NbPtSe2Te2 (P2/m) by PBE+D3(BJ) => cell volume V (6 atoms) 140.0 Å³
CGe2Si5 (I-42m) by GGA-PBEsol => conventional cell volume 280.9 Å³, number of formula units Z 2
Y6GaSe5 (C2/m) by r²SCAN => unit-cell volume (Z = 2) 586.1 Å³, volume per atom 24.42 Å³
C6H5N2O6Rb (P21/c) by r²SCAN+rVV10 => volume of the conventional unit cell (80 atoms) 847.2 Å³